Calculations on TiBeB in P63/mmc with r²SCAN yield a resistivity at 300 K of a square wire 8 nm wide in r2SCAN of 23.5 μΩ cm.